Task: estimate the r2SCAN+SOC result for electrons in NbO(PO4) [P4/n].
Answer: S at carrier concentration 1e+18 cm⁻³ and T = 600 K -804 uV/K, S at carrier concentration 1e+19 cm⁻³ and T = 600 K -606 uV/K, S at carrier concentration 1e+20 cm⁻³ and T = 600 K -409 uV/K and S at carrier concentration 1e+21 cm⁻³ and T = 600 K -219 uV/K

Q: What does HSE06+SOC give for electrons in LiNO3 [R-3c]?
A: The S at carrier concentration 1e+18 cm⁻³ and T = 600 K is -787 uV/K, the S at carrier concentration 1e+19 cm⁻³ and T = 600 K is -589 uV/K, the S at carrier concentration 1e+20 cm⁻³ and T = 600 K is -390 uV/K and the S at carrier concentration 1e+21 cm⁻³ and T = 600 K is -196 uV/K.